Crystal, Symmetry, Functional, Result
orthorhombic ordered MgP0.5As1.5, Cmc21, GAM, cell volume V (24 atoms) 606.0 Å³
Ti4Pt2Si3Ge, Amm2, PBEsol, cell volume V (20 atoms) 294.5 Å³
hexagonal Al2Pd3La, P6/mmm, r2SCAN, volume of the conventional unit cell (6 atoms) 109.7 Å³; volume per atom 18.29 Å³
cubic InPtNa2, F-43m, r2SCAN, volume of the conventional unit cell 313.3 Å³; number of atoms in the cell 16
rhombohedral HgK4As2, R-3m, PET-MAD-S 1.6 (machine-learned potential), conventional cell volume (hexagonal axes) 800.4 Å³; number of atoms in the cell 21
tetragonal ZnBeSi2As4, I-4, r2SCAN, conventional cell volume 322.9 Å³; number of atoms in the cell 16
trigonal PdCo2La6, P-31c, r2SCAN, volume of the unit cell 593.7 Å³; number of atoms in the cell 18; volume per atom 32.98 Å³
cubic Zn9Ni4, I-43m, r2SCAN, volume of the unit cell 667.7 Å³; number of atoms in the cell 52; volume per atom 12.84 Å³
monoclinic LuYF6, P2/m, PBE, unit cell volume (Z = 1) 117.7 Å³
PbHfGe2O7, C2, r2SCAN, volume of the unit cell (22 atoms) 305.4 Å³
CuAgCdSiSe2Te2, C2, HSE06, unit cell volume (16 atoms) 432.1 Å³
monoclinic Ho2DyK3O6, C2/m, r2SCAN, volume of the conventional unit cell 380.2 Å³; number of formula units Z 2
Ta3Ga, P4/mmm, PBEsol, cell volume (Z = 1) 67.22 Å³; volume per atom 16.81 Å³
RbGaZrBr6, P-31c, r²SCAN+rVV10, unit cell volume (Z = 2) 657.7 Å³
orthorhombic Ni5CoFe2, Cmmm, PBEsol, unit cell volume 169.4 Å³; number of atoms in the cell 16
orthorhombic AuS2I, Pnnm, r²SCAN+D4, unit cell volume 220.3 Å³; number of atoms in the cell 8
rhombohedral ordered HgS0.5Se0.5, R3m, LDA, "unit-cell volume (hexagonal axes, 12 atoms) 318.3 Å³"
orthorhombic Al2MgBaSi, Imm2, PBEsol, unit cell volume (Z = 2) 229.7 Å³
Ca3Cd2Al, P4/mmm, PET-MAD-S 1.6 (machine-learned potential), cell volume 162.2 Å³; number of atoms in the cell 6
Li2OsSi, P4/nmm, r2SCAN, cell volume V 104.6 Å³; number of atoms in the cell 8; volume per atom 13.07 Å³
tetragonal Ni7W, I4/mmm, MACE-MPA-0 (machine-learned potential), unit-cell volume 183.5 Å³; number of atoms in the cell 16; volume per atom 11.47 Å³
tetragonal Mo5Ti3, P4/mmm, PBEsol, volume of the conventional unit cell (8 atoms) 122.3 Å³
FeBr2Cl, C2/c, r²SCAN+U+rVV10, cell volume 385.4 Å³; number of atoms in the cell 16
Pb3Te2Se, P-3m1, r²SCAN+rVV10, cell volume 194.0 Å³; number of formula units Z 1